cubic NaSr$_3$ (space group No. 221) by DFT (r2SCAN) => unit cell volume (4 atoms) 209.6 Å³